Computed values

We ran DFT (r2SCAN) on Cs4CdF6 (R-3c) and found that its E_form is -2.80 eV/atom.
We ran r²SCAN+rVV10 on Bi2O3 (Pbcn) and found that its E_form is -1.30 eV/atom. In the lab, Bi2O3 (P21/c) shows a formation enthalpy of -137.8 kcal/mol.
When A15 Cr3Pt (Pm-3n) is calculated with DFT (PBEsol), the E_form is -0.02 eV/atom.
When Cs2BeTiS4 (Fddd) is calculated with r²SCAN+rVV10, the E_form is -1.55 eV/atom.
We ran DFT (LDA) on HfTi2Se6 (C2/m) (remark: doubtful: it includes the strain energy of another functional's geometry) and found that its E_form is -0.92 eV/atom.
We ran r²SCAN+D3(BJ) on As2OS2 (P4/nmm) and found that its E_form is -0.33 eV/atom.
We ran DFT (r2SCAN) on Hf4InSnN2 (P-6m2) and found that its E_form is -1.11 eV/atom.
When Li6Sr5 (Cmmm) is calculated with DFT (PBEsol), the E_form is 0.04 eV/atom.
When Sc2MnCo3 (Cmmm) is calculated with DFT (r2SCAN) (remark: doubtful: it includes the strain energy of another functional's geometry), the E_form is -0.23 eV/atom.
We ran DFT (r2SCAN) on Na2LaYS4 (P2/m) and found that its E_form is -2.13 eV/atom.
We ran DFT (PBEsol) on In5GaSb6 (P3m1) and found that its E_form is -0.06 eV/atom.
When a substitutionally disordered alloy of MoxSn1−xS2 (x = 0.872) (R3m) is calculated with r²SCAN+rVV10, the E_form is -0.80 eV/atom.